- Ta<sub>9</sub>Mo intermetallic (C2/m): MACE-MPA-0 (machine-learned potential) unit cell volume 359.2 Å³, number of formula units Z 2